First-principles data

r2SCAN gives the (110) surface of L12 ScGa3 (Pm-3m) (ending in ScGa over 2 Ga) a work function Φ of 3.65 eV. r²SCAN+rVV10 shifted to the HSE06 gap predicts that triclinic C$_{11}$H$_8$Cl$_2$CuN$_2$O (P-1, #2) has a zero-frequency electronic refractive index of 1.85, a high-frequency dielectric constant of 3.43, a refractive index at 589 nm of 1.91, an optical anisotropy Δn in the long-wavelength limit of 0.291, a birefringence (λ = 589 nm) of 0.323 and an Abbe's number of 17. SOGGA predicts that triclinic CsTlCu$_2$Br$_3$Cl (P1, #1) (remark: doubtful: it includes the strain energy of another functional's geometry) has a heat of formation of -0.83 eV atom⁻¹. r2SCAN predicts that tetragonal Y$_2$MgSnC (P4/mmm, #123) has an intraband plasma frequency of 1.94 eV, a square root of the mean-square Fermi velocity of 5.80 ×10⁵ m/s, a product of resistivity and mean free path of 77.4 ×10⁻¹⁶ Ω m², a smallest principal plasma frequency of 1.83 eV, a plasma frequency along the direction where it is highest of 2.15 eV and a ρλ product along the best axis of 63.8 ×10⁻¹⁶ Ω m². HSE06 gives monoclinic CrICl$_2$ (C2/m, #12) a calculated bandgap energy of 2.76 eV. PET-MAD-S 1.6 (machine-learned potential) gives tetragonal Ga$_2$Al$_2$NAs$_3$ (P-4m2, #115) (+1.5% isotropic strain within the (001) plane) an atomic volume of 19.8 A^3/atom. r2SCAN gives tetragonal VCuAl$_2$ (P4/mmm, #123) a CIE L* of 74, an a* value of 2, a CIE 1976 b* coordinate of -1 and a CIELAB chroma C* of 2. PBEsol+D3 gives rhombohedral K$_3$Au$_3$As$_2$ (R-3m, #166) a reciprocal of the direction-averaged inverse hole effective mass of 0.238 m0. r2SCAN predicts that BaNdGaO4 (P212121) (at 600 K) has a κ$_L$,a of 1.7 W/(m K), a lattice thermal conductivity along [010] of 1.6 W/(m K) and a LTC along the c-axis of 1.7 W/(m K). r²SCAN+rVV10 predicts that amorphous silicon zinc yttrium sodium oxide (Si$_{0.59}$Zn$_{0.23}$Y$_{0.11}$Na$_{0.07}$O$_{1.61}$) (remark: a learned potential made the glass) has a mass density (ρ) of 3.18 g/cm3. LDA predicts that orthorhombic ordered Al$_{0.5}$Ga$_{0.5}$Sb$_{0.25}$As$_{0.75}$ (Pmm2, #25) has a lowest zone-centre optic mode frequency (negative when imaginary) of 52.03 cm⁻¹. r²SCAN+U shifted to the HSE06 gap gives rhombohedral cerium formate (R3m, #160) a zero-frequency electronic refractive index of 1.66, a high-frequency dielectric constant of 2.75, a refractive index at 589 nm of 1.67, an optical anisotropy Δn in the long-wavelength limit of 0.013, a birefringence (λ = 589 nm) of 0.016 and an Abbe's number of 62. r2SCAN predicts that hexagonal Sc$_3$IrGa$_3$Si$_2$ (P-62m, #189) has a bulk modulus B$_0$ of 119 GPa. r²SCAN+rVV10 shifted to the HSE06 gap predicts that triclinic C$_9$H$_{10}$HoNO$_9$ (P-1, #2) has a RI at 589 nm (vibration direction 19° from a) of 1.59, a n(589 nm) at 29° from c of 1.76 and a RI at 589 nm (vibration direction 11° from b) of 1.88. r²SCAN+rVV10 predicts that Ta(110) [Im-3m] on top of Pt$_6$Si$_5$(001) [P2$_1$/m] has a work per unit area to separate the interface into two free surfaces of 4.55 J/m², a shortest nearest-neighbor distance across the interface of 2.59 Å and a work function difference (Ta minus Pt$_6$Si$_5$) of -0.287 eV. r²SCAN+U gives orthorhombic LuFeO3 (Pnma) a root-mean-square displacement of Lu along one axis at 298 K of 0.068 Å, a root-mean-square displacement of Fe along one axis at 298 K of 0.063 Å and a root-mean-square displacement of O along one axis at 298 K of 0.076 Å. r2SCAN gives cubic Pd$_3$Bi$_2$S$_2$ (I2$_1$3, #199) an intraband plasma frequency of 3.40 eV, a square root of the mean-square Fermi velocity of 6.67 ×10⁵ m/s and a product of resistivity and mean free path of 29.6 ×10⁻¹⁶ Ω m². r2SCAN gives orthorhombic SrCa$_2$ZnO$_4$ (Cmcm, #63) (remark: has imaginary modes) a most negative phonon frequency of -70 cm⁻¹, an ω$_{max}$ of 651 cm⁻¹ and a frequency of the uppermost LO branch as q → 0 of 651 cm⁻¹. r²SCAN with HSE06 band edges gives strontium-site samarium in monoclinic strontium aluminum fluoride (P2$_1$/c, #14) (Wyckoff position 4e (0.18, 0.22, 0.36), at the chemical potential limit most favorable to the defect) a formation energy with the Fermi level at midgap of -1.31 eV. r²SCAN+rVV10 with HSE06 band edges predicts that zinc-site lithium in tetragonal ordered ZnTe$_{0.5}$Se$_{0.5}$ (P-4m2, #115) has an E(-/0) - E$_{VBM}$ of 0.07 eV and an E$_{CBM}$ - E(-/0) of 1.91 eV. PBEsol predicts that orthorhombic Zr$_3$AlO (Cmcm, #63) has a N(E) within ~0.2 eV of E$_F$ of 0.568 states/eV per atom, a G$_H$ of 74.15 GPa, a VRH Young's modulus of 190.4 GPa, an isotropic Poisson ratio (VRH) of 0.284, an isotropic aggregate V$_P$ of 6.271 km s⁻¹ and a polycrystalline transverse sound velocity of 3.447 km s⁻¹. HSE06 predicts that orthorhombic MnFe(PO$_4$)$_2$ (Pmn2$_1$, #31) has a calculated minimum direct band gap of 3.05 eV. r²SCAN with HSE06 band edges gives an oxygen vacancy in trigonal Ca$_2$MgO$_3$ (P-3m1, #164) (Wyckoff position 2d (1/3, 2/3, 0.85)) (remark: further charges may be stable) an unpaired-spin count for q = +2 of 0.00, an unpaired-spin count for q = +1 of 1 and an unpaired-spin count for q = 0 of 0.00. r2SCAN gives cubic Ba$_4$ZnNb$_3$O$_{12}$ (Im-3m, #229) a Ba 5d projected DOS at the Fermi level (states/eV per Ba atom) of 0.045, a Zn 3d projected DOS at the Fermi level (states/eV per Zn atom) of 0.007, a Nb 4d projected DOS at the Fermi level (states/eV per Nb atom) of 1.22 and an O 2p projected DOS at the Fermi level (states/eV per O atom) of 0.083.